First-principles data

PBE+U run on GdNi9Si2 (gadolinium nickel silicide) in I4_1/amd, No. 141 (remark: another spin order may be lower) finished: magnetic moment = 7.01 μB per formula unit
GGA-PBE run on Co3Fe intermetallic in Pm-3m, No. 221 finished: total magnetic moment per formula unit = 7.16 μB
r²SCAN run on HfTi3P (hafnium titanium phosphide) in Pnma, No. 62 finished: net moment = 0.00 μB/formula unit
r²SCAN run on TlPt2Se3 (thallium platinum selenide) in P-3m1, No. 164 finished: total spin moment per formula unit = 0.00 μB
r²SCAN run on WTc3 intermetallic in P4_2/mmc, No. 131 finished: net magnetic moment = 0.00 μB/formula unit
HSE06+D3 run on lead dioxide in P4_2/nmc, No. 137 finished: net magnetic moment = 0.00 μB per formula unit
GGA-PBEsol run on Zr4CuO2 (zirconium copper oxide) in Cmcm, No. 63 finished: magnetic moment per formula unit = 0.00 μB
r²SCAN run on Nd3Gd(BO3)4 in Pm, No. 6 (remark: 4f moments left out; the magnetic order is undecided) finished: total magnetic moment = 7.0 μB/formula unit
r²SCAN run on Na6CdF12 (sodium cadmium fluoride) in R-3, No. 148 finished: total spin moment = 4.00 μB per formula unit
GGA-PBEsol run on IrCo6Pt intermetallic in P-6m2, No. 187 finished: magnetic moment = 10.57 μB per formula unit
r²SCAN+U run on Ni2(AsO4)Cl in I4_1/amd, No. 141 finished: magnetic moment per formula unit = 0.00 μB
LDA run on iron diboride in P6/mmm, No. 191 finished: total spin moment per formula unit = 0.49 μB